(101) D022 Mn3Ge surface, terminated by a half layer of Mn over Ge and, on the other side, terminated by a half layer of Mn over Mn and Mn by DFT (r2SCAN) → isotropic part of the mean tensile surface stress 0.0 N/m